First-principles data

## amorphous Si59Y30Sr11 oxide
r2SCAN+rVV10 results
remark: a learned potential made the glass
mass density (ρ): 3.524 g/cm^3
E: 79.706 GPa
average coordination number of the cations: 5.082
mean nearest-neighbour bond distance: 2.043 Å
formation energy: -3.297 eV atom⁻¹

## PbAl2O4 (Ama2)
DFT (r2SCAN) results
wavenumber of the most intense Raman band: 79 cm-1
percent area of the most intense Raman band: 47
scattering efficiency of the strongest Raman line: 150 ×10⁻⁹ per cm per sr
total Raman scattering efficiency S: 320 ×10⁻⁹ per cm per sr
mean ε∞: 3.46